With r2SCAN+rVV10, we obtain for TiO(NO3)2 (space group P-421c) a magnetic moment of 0.00 μB/formula unit.
With DFT-r2SCAN, we obtain for BaMn2Ge2 (barium manganese germanide) (space group I4/mmm, No. 139) a magnetic moment of 0.00 μB/formula unit.
Calculations on erbium arsenide (space group Fm-3m, No. 225) with DFT-PBEsol (remark: not the ground state) yield a magnetic moment of 2.76 μB/formula unit.
Calculations on Zn4Sb2Te3 (space group I41/amd, No. 141) with r2SCAN+rVV10 yield a magnetic moment of 0.00 μB/formula unit.
Calculations on YAlF6 (yttrium aluminum fluoride) (space group R-3, No. 148) with r2SCAN0 yield a magnetic moment of 0.00 μB/formula unit.
With DFT-r2SCAN, we obtain for Ta2N3F (space group P-1, No. 2) a magnetic moment of 0.00 μB/formula unit.
With r2SCAN+rVV10, we obtain for Cs12Ag5BiCuTa5Te20Se4 (space group F222, No. 22) a magnetic moment of 0.00 μB/formula unit.
With DFT-HSE06, we obtain for BaPdF4 (barium palladium fluoride) (space group I4/mcm, No. 140) a magnetic moment of 0.00 μB/formula unit.
Calculations on SrSc2ThO6 (strontium scandium thorium oxide) (space group P4/mmm, No. 123) with DFT-r2SCAN yield a magnetic moment of 0.00 μB/formula unit.
With r2SCAN+U, we obtain for Na2MnTcO4 (space group P2/m) (remark: the magnetic order is undecided) a magnetic moment of 0.00 μB/formula unit.
With DFT-r2SCAN, we obtain for Zr36Au17C18S (space group P-6m2) (remark: the magnetic order is undecided) a magnetic moment of 0.78 μB/formula unit.
Calculations on NaCl-type zirconium monosulfide with DFT-r2SCAN yield a magnetic moment of 0.00 μB/formula unit.
Calculations on LiLa2O3 (lithium lanthanum oxide) (space group Immm, No. 71) with DFT-r2SCAN (remark: the magnetic order is undecided) yield a magnetic moment of 0.63 μB/formula unit.
With MS-B86bl, we obtain for VInO3 (space group R-3) (remark: another spin order may be lower) a magnetic moment of 2.0 μB/formula unit.
With DFT (LDA), we obtain for MnBi2S4 (manganese bismuth sulfide) (space group R-3m, No. 166) (remark: another spin order may be lower) a magnetic moment of 5.00 μB/formula unit.
Calculations on CdZnSe2 (cadmium zinc selenide) (space group I-42d, No. 122) with r2SCAN+rVV10 yield a magnetic moment of 0.00 μB/formula unit.